formula, symmetry, theory, result
Th₂MgRuTl, "P2₁/m, monoclinic", r2SCAN, occupation n_6s per Tl atom 1.5; Tl 6s-band center vs. EF (occupied states) -6.96 eV; occupation n_6p per Tl atom 2.6; Tl 6p-band center vs. EF (occupied states) -1.82 eV
Sc4NiRh2Pd, R-3m, r2SCAN, occupation n_4d per Pd atom 9.3; Pd 4d-band center vs. EF (occupied states) -3.91 eV
C₂₄H₂₇N₃O₈SZn, "P1, triclinic", r²SCAN+rVV10, occupation n_2p per C atom 2.8; occupied C 2p band centre relative to the VBM -4.59 eV; occupation n_2p per O atom 4.8; occupied O 2p band centre relative to the VBM -3.29 eV; occupation n_3p per S atom 1.5; occupied S 3p band centre relative to the VBM -6.89 eV
EuNb8O14, Pbam, r2SCAN, occupation n_2p per O atom 4.9; O 2p-band center vs. EF (occupied states) -5.55 eV